When Ni$_6$PtSb [#187] is calculated with r²SCAN, the m(Pt) is 0.30 μB.
When C12H8CoN4 [C2/c] is calculated with r2SCAN+rVV10, the atomic volume is 10.3 Å3/atom.
When Ca$_2$Rh$_3$Bi [#166] is calculated with r²SCAN, the volume-normalised absorption cross-section of a small spherical particle in water over 400–700 nm is 25 μm²/μm³ and the volume-normalised absorption cross-section of a small spherical particle in water over 700–1350 nm is 4.3 μm²/μm³.
We ran HSE06 on Cs$_3$RhF$_6$ [#12] (uniaxial [010] strain of +1%) and found that its calculated minimum vertical band gap is 4.691 eV.
When the (001) surface of Ca13Al14 [C2/m] (ending in Al over CaAl2) is calculated with r²SCAN, the vacuum work function is 3.33 eV.
When C$_{16}$H$_{19}$FO [#4] is calculated with r2SCAN+rVV10, the average volume of carbon atoms by Bader partitioning is 8.9 Å3, the average volume of hydrogen atoms by Bader partitioning is 6.6 Å3, the average volume of oxygen atoms by Bader partitioning is 18.6 Å3 and the average volume of fluorine atoms by Bader partitioning is 15.0 Å3.
When R$\bar{3}$m Sb$_2$Te$_3$(0001)/P6$_3$/mmc MoS$_2$(0001) is calculated with r2SCAN+rVV10, the work of separation is 0.28 J m-2, the shortest interatomic distance across the interface is 3.57 Å and the interfacial dipole shift is -0.15 eV.
We ran r²SCAN on Cu$_{14}$AuGa [#38] and found that its bandgap calculated with spin–orbit coupling (SOC) is 0.00 eV.
We ran r2SCAN+rVV10 shifted to the HSE06 gap on RbLiAgBr$_3$ [#11] and found that its long-wavelength refractive index is 1.80, its ε$_{inf}$ is 3.24, its n(589 nm) is 1.84, its double refraction at long wavelengths is 0.029, its birefringence Δn at 589 nm is 0.032 and its constringence is 30.
We ran r2SCAN+rVV10 on Rb3Sc2ThTe6 [C2/m] and found that its calculated E$_g$ is 0.00 eV.
We ran HSE06 on CuMnGaS3 [Cm] and found that its calculated E$_g$ is 2.05 eV.
We ran r²SCAN on the neutral Ru$_\text{Rh}$ defect in RuRhPt$_6$ [#123] (simulation box of 32 atoms) and found that its average outward displacement of the defect's nearest neighbors is -0.013 Å and its max. displacement of host atoms is 0.020 Å.
We ran r²SCAN on Sc$_6$Co$_5$Ir [#65] and found that its shear modulus μ is 69.8 GPa, its Young's modulus is 173 GPa, its ν is 0.24, its density ρ is 6.66 g/cm³, its bulk modulus (K) is 111 GPa and its universal anisotropy index A^U is 0.04.
When Ca$_5$GaBi$_6$ [#12] is calculated with r2SCAN+rVV10, the Fermi-level density of states is 0.43 per eV per atom.
We ran r2SCAN+U on FeInNpO$_6$ [#102] and found that its Fe–O nearest-neighbor distance is 2.03 Å, its Np–O nearest-neighbor distance is 2.07 Å and its In–O nearest-neighbor distance is 2.14 Å.
We ran r2SCAN+rVV10 with HSE06 band edges on the N$_\text{O}$ defect in shcherbinaite (vanadium pentoxide) (Wyckoff position 4e at (0.25, 0.1, 0.49)) and found that its ZPL energy for hole capture by the -1 charge state is 1.93 eV, its reorganisation energy λ for hole capture by a centre of charge -1 is 0.79 eV, its mean phonon energy E$_{ph}$ for capture of a hole by the -1 charge state is 84 meV, its lower bound on the HR factor for hole capture at charge -1 is 9.4, its classical activation barrier to radiationless hole capture at a centre of charge -1 is 0.41 eV and its peak photon energy emitted if hole capture by the -1 charge state is radiative is 1.14 eV.
We ran r²SCAN on 10H-SiC [P3m1] (+1% biaxial strain in the (10-10) plane, other dimensions held) and found that its mean NN distance is 1.892 Å, its shortest bond length from Si to its first coordination sphere is 1.891 Å and its longest Si–neighbour distance in the first coordination sphere is 1.911 Å.
When La$_3$Ru$_2$Ag [#123] is calculated with r²SCAN, the Ag 4d orbital occupancy per atom is 9.8 and the occupied Ag 4d band centre relative to E$_F$ is -5.08 eV.
We ran r²SCAN on ZnIn$_2$SnP$_4$ [#121] (300 K) and found that its lattice thermal conductivity is 38 W/m-K, its isotope-pure lattice thermal conductivity (LTC) is 41 W/m-K, its polycrystalline lattice thermal conductivity (100 nm grain size) is 10 W/m-K, its lattice contribution to the thermal diffusivity is 25 mm²/s, its constant-volume heat capacity is 1.54 MJ/(m³ K) and its C$_v$-weighted anharmonic phonon linewidth as % of frequency is 0.33.
When Ba$_5$Bi$_3$O [#140] is calculated with r2SCAN+rVV10, the vibrational free energy at 50 K is 16 meV/atom, the vibrational free energy at 100 K is 6 meV/atom, the vibrational free energy at 200 K is -29 meV/atom, the vibrational free energy at 298 K is -75 meV/atom, the vibrational free energy at 600 K is -261 meV/atom and the vibrational free energy at 1000 K is -567 meV/atom.
We ran Eliashberg theory (on r2SCAN's linear response, with PBEsol's spin-orbit correction) on TaGa2 [Cmcm] and found that its Sommerfeld constant from r2SCAN with any spin-orbit coupling correction included is 3.05 mJ/(mol K²), its anisotropic Eliashberg Tc with the r2SCAN functional (incl. SOC correction, if any) is 0.4 K, its dimensionless e-ph coupling constant is 0.39, its isotropic Migdal–Eliashberg critical temperature is 0.2 K, its r2SCAN London penetration depth λ$_L$ in the clean limit, including any SOC correction is 52 nm and its ξ$_{clean}$ (r²SCAN, incl. spin-orbit coupling correction, if any) is 2958 nm.
When Cs$_2$MgH$_4$ [#139] (+1.2% isotropic strain within the (100) plane) is calculated with mTASK, the calculated minimum vertical band gap is 7.086 eV.
We ran r2SCAN+rVV10 on La$_6$AlSb$_2$ [#189] and found that its avg. Bader charge (La) is 0.92 e, its avg. Bader charge (Al) is -1.82 e and its avg. Bader charge (Sb) is -1.86 e.
When C$_{22}$H$_{28}$Cl$_6$O$_9$ [#160] is calculated with r2SCAN+rVV10, the stiffness matrix element C$_{11}$ is 23.6 GPa, the stiffness matrix element C$_{12}$ is 10.8 GPa, the stiffness matrix element C$_{13}$ is 10.8 GPa, the stiffness matrix element C$_{33}$ is 19.9 GPa, the stiffness matrix element C$_{44}$ is 5.9 GPa and the stiffness matrix element C$_{14}$ is 3.4 GPa.